[r²SCAN+rVV10] Rb2CrO4 (Pnma): magnetic moment = 0.00 μB/formula unit